With HSE06, with r2SCAN's spin-orbit correction, we obtain for monoclinic Ca4SbBr5 (C2/m, No. 12) a calculated absorber energy bandgap (Eg) in the photodiode of 1.97 eV.

Calculations on rhombohedral TlBiS2 (R-3m, No. 166) (wavelength: 850, thickness: 1500, diameter: 20, bias: 2, gap: HSE06, bands: hse06) with HSE06, with r2SCAN's spin-orbit correction yield a calculated absorber energy bandgap (Eg) in the photodiode of 0.30 eV.